DFT results

B4 Lu1 V1 (Cmmm, #65) / r²SCAN / magnetic moment per formula unit 0.00 μB
Cu$_3$S$_4$ (Fd-3m) / r²SCAN / net magnetic moment 0.00 μB/formula unit
V3AlH3 (Pm-3n) / r²SCAN / total magnetization 0.00 μB per formula unit
CaBi4Ti4O15 (Cmc21) / r²SCAN / total magnetic moment 0.00 μB per formula unit